{"formula": "orthorhombic cobalt(II) tellurite", "sg": "Pnma, no. 62", "case": "at a temperature of 300 K", "xc": "r2SCAN+U", "cutoff frequency for 50% of the phonon heat transport [1/cm]": 58, "cutoff frequency for 90% of the phonon heat transport [1/cm]": 221}
{"formula": "hexagonal Rb3Ru2Cl9", "sg": "P63/mmc, no. 194", "case": "at a temperature of 300 K", "xc": "r2SCAN+rVV10", "cutoff frequency for 50% of the phonon heat transport [1/cm]": 28, "cutoff frequency for 90% of the phonon heat transport [1/cm]": 65}
{"formula": "1:2 ordered perovskite barium zinc tantalum oxide", "case": "at a temperature of 300 K", "xc": "r2SCAN", "cutoff frequency for 50% of the phonon heat transport [1/cm]": 77, "cutoff frequency for 90% of the phonon heat transport [1/cm]": 330}
{"formula": "LiAlB2O5", "sg": "C2/c", "case": "at 300 K", "xc": "r2SCAN", "cutoff frequency for 50% of the phonon heat transport [1/cm]": 60}
{"formula": "CsGa3S5", "sg": "P21/c", "case": "at 300 K", "xc": "r2SCAN+rVV10", "cutoff frequency for 50% of the phonon heat transport [1/cm]": 27, "cutoff frequency for 90% of the phonon heat transport [1/cm]": 140}
{"formula": "rhombohedral PdGeF6", "sg": "R-3, no. 148", "case": "at a temperature of 300 K", "xc": "r2SCAN", "cutoff frequency for 50% of the phonon heat transport [1/cm]": 45, "cutoff frequency for 90% of the phonon heat transport [1/cm]": 93}
{"formula": "tetragonal BaSm2PdO5", "sg": "P4/mbm, no. 127", "case": "at a temperature of 600 K", "xc": "r2SCAN", "cutoff frequency for 50% of the phonon heat transport [1/cm]": 61, "cutoff frequency for 90% of the phonon heat transport [1/cm]": 353}
{"formula": "antiperovskite Ca3BiN", "case": "at a temperature of 300 K", "xc": "r2SCAN", "cutoff frequency for 50% of the phonon heat transport [1/cm]": 67, "cutoff frequency for 90% of the phonon heat transport [1/cm]": 257}
{"formula": "rhombohedral strontium nitride iodide", "sg": "R-3m, no. 166", "case": "at a temperature of 300 K", "xc": "r2SCAN+rVV10", "cutoff frequency for 50% of the phonon heat transport [1/cm]": 61, "cutoff frequency for 90% of the phonon heat transport [1/cm]": 123}
{"formula": "Ba2PtHfO6", "sg": "Fm-3m", "case": "at 600 K", "xc": "r2SCAN", "cutoff frequency for 50% of the phonon heat transport [1/cm]": 78, "cutoff frequency for 90% of the phonon heat transport [1/cm]": 237}
{"formula": "rhombohedral Ga7S10", "sg": "R32, no. 155", "case": "at a temperature of 300 K", "xc": "r2SCAN", "cutoff frequency for 50% of the phonon heat transport [1/cm]": 32, "cutoff frequency for 90% of the phonon heat transport [1/cm]": 64}
{"formula": "BiMnO3", "sg": "C2/c", "case": "at 300 K", "xc": "r2SCAN+U", "cutoff frequency for 50% of the phonon heat transport [1/cm]": 43, "cutoff frequency for 90% of the phonon heat transport [1/cm]": 215}
{"formula": "tetragonal BiCrSbO6", "sg": "P42nm, no. 102", "case": "at a temperature of 600 K", "xc": "r2SCAN+U", "cutoff frequency for 50% of the phonon heat transport [1/cm]": 62, "cutoff frequency for 90% of the phonon heat transport [1/cm]": 186}
{"formula": "monoclinic niobium(IV) oxide", "sg": "C2/m, no. 12", "case": "at a temperature of 600 K", "xc": "r2SCAN", "cutoff frequency for 50% of the phonon heat transport [1/cm]": 70, "cutoff frequency for 90% of the phonon heat transport [1/cm]": 231}
{"formula": "rhombohedral ZnNi3O7", "sg": "R-3, no. 148", "case": "at a temperature of 600 K", "xc": "r2SCAN+U", "cutoff frequency for 50% of the phonon heat transport [1/cm]": 83, "cutoff frequency for 90% of the phonon heat transport [1/cm]": 226}
{"formula": "trigonal Ba3MgSi2O8", "sg": "P-3, no. 147", "case": "at a temperature of 300 K", "xc": "r2SCAN", "cutoff frequency for 90% of the phonon heat transport [1/cm]": 399}